Crystal	Symmetry	System	Functional	Result
AcBr$_2$I	Cmcm, No. 63	[010] axis strained uniaxially by +2%	GGA-PBEsol	lowest zone-centre optic mode frequency (negative when imaginary) 40.40 cm⁻¹; direction-averaged optical dielectric constant 4.874; orientationally averaged refractive index in the long-wavelength limit 2.208
Ti$_3$Ir$_4$Al$_8$	Fm$\bar{3}$m, No. 225	-	r²SCAN	mean Bader charge on titanium atoms 1.37 e; mean Bader charge on iridium atoms -4.78 e; mean Bader charge on aluminum atoms 1.88 e
C$_4$H$_3$Cl$_2$NS	P2$_1$/c, No. 14	-	r2SCAN+SOC	energy separation of the spin-split valence bands 0.00 meV; linear-in-k valence-band spin-splitting parameter 0.00 eV Å; conduction-band spin splitting 0.00 meV; conduction-band spin-splitting coefficient α 0.00 eV Å
KScPo$_2$	P6$_3$/mmc, No. 194	-	vdW-DF-C09	lowest zone-centre optic mode frequency (negative when imaginary) 21.17 cm⁻¹
BiFeIrO6	P-31c	-	HSE	theoretical band gap in one spin channel 1.12 eV
YScS2	R3m	-	r²SCAN	B$_0$ 99 GPa
ScCuSi	P-62m	-	r²SCAN	real part of the dielectric function at 633 nm 6.0; imaginary part of the dielectric constant at a wavelength of 633 nm 19
NaCl-type ThN	-	-	r²SCAN	ε″ (interband, 0.5 eV) 0.00; ε″ (interband, 0.75 eV) 0.00; ε″ (interband, 1 eV) 0.00; ε″ (interband, 1.25 eV) 0.63; ε″ (interband, 1.5 eV) 7.9; ε″ (interband, 2 eV) 4.0
La$_2$MgNi$_3$Ge$_4$	P$\bar{4}$m2, No. 115	-	r²SCAN	unscreened plasma energy of the conduction electrons 4.19 eV; lowest principal unscreened plasma frequency 2.78 eV; lowest plasmon energy 14.92 eV; solar absorptance α$_s$ (opaque) 47 %; fraction of daylight transmitted by a 10-nm-thick film 32 %; energy width ΔE of the hyperbolic window 0.00 eV
2H-AgCoO$_2$	-	evaluated at temperature T = 600 K	r2SCAN+U	κ$_{lat}$ 34 W/(m·K); isotopically pure lattice thermal conductivity 35 W/(m·K); lattice thermal conductivity of a polycrystal with 100 nm grains 24 W/(m·K); phonon thermal diffusivity 9.9 mm²/s; isochoric heat capacity Cv 3.48 MJ/(m³ K); heat-capacity-weighted mean anharmonic linewidth relative to frequency (%) 0.98
HfV$_2$Se$_6$	C2/m, No. 12	-	r2SCAN+rVV10	size of the V NMR quadrupolar coupling C$_Q$ 4.42 MHz; highest zero-field quadrupole resonance frequency of the V nuclei 0.934 MHz
BaRu$_2$Al$_9$	P6/mmm, No. 191	-	r²SCAN	ε″ (interband, 0.5 eV) 39; ε″ (interband, 0.75 eV) 26; ε″ (interband, 1 eV) 22; ε″ (interband, 1.25 eV) 13; ε″ (interband, 1.5 eV) 12; ε″ (interband, 2 eV) 22
MgHg2Se2S	Cmc21	-	r2SCAN+rVV10	elastic stiffness constant C$_{11}$ 74.5 GPa; elastic stiffness constant C$_{12}$ 47.9 GPa; elastic stiffness constant C$_{13}$ 39.4 GPa; elastic stiffness constant C$_{22}$ 74.4 GPa; elastic stiffness constant C$_{23}$ 40.1 GPa; elastic stiffness constant C$_{33}$ 88.1 GPa
Fe$_3$AuAl$_4$	P4/mmm, No. 123	-	r²SCAN	magnetisation μ$_{0M}$ 0.21 T; spin polarization P at the Fermi energy -57 %
In$_2$AlO$_4$	C2/m, No. 12	-	r²SCAN	net spin moment 0.00 μB/atom
Nb$_2$W$_3$Mo$_3$	Immm, No. 71	-	r²SCAN	ε″ (interband, 0.5 eV) 24; ε″ (interband, 0.75 eV) 20; ε″ (interband, 1 eV) 31; ε″ (interband, 1.25 eV) 34; ε″ (interband, 1.5 eV) 33; ε″ (interband, 2 eV) 23